DFT results

Al2TiO5 (010) [Cmcm] on a Ge (111) [Fd-3m] substrate, fit 2
functional: r²SCAN+rVV10
work of separation: 1.20 J m-2
shortest interatomic distance across the interface: 1.89 Å
interface dipole barrier: 0.742 eV

Sr2CaS3 (P-3m1), at 600 K
functional: r²SCAN+rVV10
median free path ℓ of the phonons that carry heat: 17 nm
median vg of heat-carrying phonons: 2.7 km/s
median phonon scattering time for heat-carrying modes: 5.9 ps